According to r²SCAN, CuSbF6 (Fm-3m, cubic) has a conventional cell volume (Z = 4) of 521.3 Å³.
At the PET-OMAD-S (machine-learned potential) level, Cu9In2Ge (P4/mmm, tetragonal) shows a volume of the unit cell of 157.9 Å³ and a number of formula units Z of 1.
At the PBEsol level, Sr2CuSO6 (I4/m, tetragonal) shows a cell volume of 219.5 Å³ and a number of atoms in the cell of 20.
At the rev-vdW-DF2 level, HfZr2S5Se (P3m1, trigonal) shows a cell volume of 204.8 Å³ and a number of atoms in the cell of 9.
According to r²SCAN, TiV2PdN (P4/mmm, tetragonal) has a unit cell volume (Z = 1) of 64.10 Å³.
According to RPBE, TiTa2C3 (I4/mmm, tetragonal) has a unit-cell volume (12 atoms) of 133.0 Å³.
According to r²SCAN, Ni6CuAl (Fm-3m, cubic) has a unit cell volume of 346.9 Å³ and a number of atoms in the cell of 32.
According to r2SCAN+rVV10, Na4PoSe (P4/mmm, tetragonal) has a conventional cell volume (Z = 1) of 178.0 Å³ and a volume per atom of 29.66 Å³.
At the r²SCAN level, LiPdH (P4/mmm, tetragonal) shows a volume of the conventional unit cell of 30.26 Å³, a number of atoms in the cell of 3 and a volume per atom of 10.09 Å³.
According to r²SCAN, V2Ni3P3 (Amm2, orthorhombic) has a volume of the conventional unit cell of 202.1 Å³ and a number of formula units Z of 2.
According to r²SCAN, Cs4Pt (Cmcm) has a volume of the unit cell (Z = 4) of 1593 Å³.
At the r2SCAN-L level, Ti4AlC2S (P-6m2) shows a volume of the conventional unit cell (Z = 1) of 105.5 Å³.
At the r²SCAN level, NaI2F (P-6m2, hexagonal) shows a volume of the unit cell of 122.4 Å³, a number of atoms in the cell of 4 and a volume per atom of 30.60 Å³.
According to PBE, tetragonal spinel Mn3O4 (remark: not the ground state) has a unit cell volume (Z = 4) of 326.3 Å³.
According to r²SCAN, In4GaN5 (Imm2) has a cell volume of 293.6 Å³, a number of formula units Z of 2 and a volume per atom of 14.68 Å³.
At the r²SCAN level, Sc2NbO5 (C2/m) shows a unit-cell volume (Z = 4) of 397.4 Å³.